Calculated properties

CdInSbSe [R3m], 121Sb Mössbauer spectrum by r²SCAN+rVV10 => Sb Mössbauer shift δ (w.r.t. InSb) 0.72 mm/s, quadrupole coupling eQV_zz at the Sb site 1.48 mm/s, Vzz at the Sb nucleus -3.38 ×10²¹ V/m², EFG asymmetry (Sb) 0.00
Pd9Al2Sb [P4/mmm], 121Sb Mössbauer spectrum by r2SCAN => Sb Mössbauer shift δ (w.r.t. InSb) 0.23 mm/s, quadrupole coupling eQV_zz at the Sb site -1.83 mm/s, Vzz at the Sb nucleus 4.18 ×10²¹ V/m², EFG asymmetry (Sb) 0.00